## body-centered cubic Nb
rSCAN results
unit-cell volume: 36.46 Å³
number of atoms in the cell: 2
volume per atom: 18.23 Å³

## MgZnSe2 (I-42d)
r2SCAN+rVV10 results
volume of the conventional unit cell: 387.4 Å³
number of atoms in the cell: 16

## wolframite InTaO4
LAK results
conventional cell volume (12 atoms): 148.2 Å³
volume per atom: 12.35 Å³

## LiIrPb2O6 (R3)
vdW-DF3-opt1 results
unit cell volume (hexagonal axes): 367.6 Å³
number of atoms in the cell: 30

## Co2PtO4 (Imma)
DFT-r2SCAN results
remark: not the ground state
volume of the conventional unit cell: 310.0 Å³
number of formula units Z: 4

## Ag4Zn2SiGeSe4Te4 (C2)
DFT-HSE06 results
volume of the unit cell: 881.9 Å³
number of formula units Z: 2
volume per atom: 27.56 Å³

## TeOF2 (P2_1)
r2SCAN+rVV10 results
cell volume V: 233.9 Å³
number of formula units Z: 4

## Li2CuTiO4 (I-4m2)
DFT-r2SCAN results
volume of the unit cell (16 atoms): 143.0 Å³
volume per atom: 8.940 Å³

## hexagonal close-packed Lu
vdW-DF2 results
unit cell volume: 59.98 Å³
number of atoms in the cell: 2

## Ta12Cr (R-3m)
DFT-PBEsol results
unit cell volume (hexagonal axes): 691.9 Å³
number of formula units Z: 3

## W2SSe3 (P3m1)
PET-OMAD-S+D3(BJ) (machine-learned potential) results
unit cell volume (6 atoms): 109.4 Å³
volume per atom: 18.23 Å³

## RbNdCoSe3 (Cmcm)
DFT-PBE results
conventional cell volume: 734.2 Å³
number of atoms in the cell: 24
volume per atom: 30.59 Å³

## Ba2PdCuSb2 (P-6m2)
mBEEF results
unit cell volume: 178.0 Å³
number of formula units Z: 1

## KBaAgHfS4 (P-42c)
MS1 results
volume of the conventional unit cell (16 atoms): 453.2 Å³
volume per atom: 28.32 Å³

## WMoAl10 (P312)
PET-OMat-S (machine-learned potential) results
cell volume V (12 atoms): 184.6 Å³

## Cd2HgCl6 (Immm)
DFT-PBEsol results
cell volume: 418.8 Å³
number of atoms in the cell: 18

## SrLaInO4 (I4mm)
WC results
cell volume V (14 atoms): 214.2 Å³

## Ta4Mo (I4/m)
DFT-r2SCAN results
unit-cell volume: 175.3 Å³
number of formula units Z: 2
volume per atom: 17.53 Å³

## PbSc2SnO6 (P4/mmm)
PET-OMat-S (machine-learned potential) results
volume of the unit cell: 137.8 Å³
number of formula units Z: 1

## Pd4Hg3Cd (I4/mmm)
DFT-r2SCAN results
unit cell volume (16 atoms): 277.4 Å³

## LuPt (Fm-3m)
DFT-r2SCAN results
volume of the conventional unit cell (Z = 4): 177.2 Å³

## GaGeP (P3m1)
DFT-r2SCAN results
conventional cell volume: 127.0 Å³
number of atoms in the cell: 6

## ZnTaO3 (P-1)
DFT-r2SCAN results
unit-cell volume: 136.9 Å³
number of formula units Z: 2

## NiRh (P4/mmm)
DFT-PBEsol results
conventional cell volume (2 atoms): 24.02 Å³